First-principles data

According to r2SCAN meta-GGA, the Ru 3d core level of Gd5Ru2O12 [C2/m] (reference: ruthenium, in space group 194) has a core-level binding energy shift due to initial-state effects of 0.92 eV.